intermetallic NiCu4Au5 (P4/mmm) / r²SCAN / interband imaginary permittivity ε″ at 0.5 eV 69 / interband imaginary permittivity ε″ at 0.75 eV 33 / interband imaginary permittivity ε″ at 1 eV 20 / interband imaginary permittivity ε″ at 1.25 eV 18 / interband imaginary permittivity ε″ at 1.5 eV 13 / interband imaginary permittivity ε″ at 2 eV 10
intermetallic YMg11 (I4_1/amd) / r²SCAN / interband imaginary permittivity ε″ at 3 eV 5.7 / interband imaginary permittivity ε″ at 5 eV 0.89
intermetallic K2Mg5In3 (I4/mmm) / r²SCAN / interband imaginary permittivity ε″ at 0.5 eV 53 / interband imaginary permittivity ε″ at 0.75 eV 18 / interband imaginary permittivity ε″ at 1 eV 15 / interband imaginary permittivity ε″ at 1.25 eV 25 / interband imaginary permittivity ε″ at 1.5 eV 47 / interband imaginary permittivity ε″ at 2 eV 23
intermetallic Li2Pd3Al (P-3m1) / r²SCAN / interband imaginary permittivity ε″ at 0.5 eV 82 / interband imaginary permittivity ε″ at 0.75 eV 62 / interband imaginary permittivity ε″ at 1 eV 39 / interband imaginary permittivity ε″ at 1.25 eV 27 / interband imaginary permittivity ε″ at 1.5 eV 21 / interband imaginary permittivity ε″ at 2 eV 14